[r²SCAN+U+rVV10 shifted to the HSE06 gap] NH₄CoPO₄·H₂O (space group Pnma, #62): n(0) = 1.63, high-frequency dielectric constant = 2.64, refractive index at 589 nm = 1.64, Δn (long-wavelength limit) = 0.031, birefringence at 589 nm = 0.032, constringence = 65
[r2SCAN] NpCuNaSe₃ (space group Cmcm, #63): avg. Bader vol. (Na) = 10.5 Å3, avg. Bader vol. (Cu) = 14.3 Å3, avg. Bader vol. (Np) = 19.9 Å3, avg. Bader vol. (Se) = 33.7 Å3